Simulation summary

formula & space group & theory & shear modulus of elasticity [GPa] & tensile modulus [GPa] & transverse contraction ratio & crystal density [g/cc] & K [GPa] & universal anisotropy \\
\hline
2H-AgInO2 & P63/mmc & r²SCAN & 32.0 & 88.5 & 0.38 & 7.17 & 122 & 6.0 \\